compound  symmetry  method  result
AuCuHgSiS<sub>4</sub>  No. 82  r2SCAN+SOC  conventional cell volume (Z = 2) 326.2 Å³; volume per atom 20.39 Å³
Sb2SiO5  Cmc21  HSE06  conventional cell volume (32 atoms) 445.1 Å³; volume per atom 13.91 Å³
Y2STeSe  Cm  MACE-MPA-0+D3(BJ) (machine-learned potential)  conventional cell volume (30 atoms) 849.4 Å³; volume per atom 28.31 Å³
Y<sub>4</sub>ZrNbZn<sub>6</sub>  No. 12  SG4  conventional cell volume 476.8 Å³; number of atoms in the cell 24; volume per atom 19.87 Å³